compound	space group	case	method	theoretical Kohn–Sham gap in the local-density approximation (LDA) [eV]
N3O6Rh	R3	compare: elements	DFT-LDA	2.39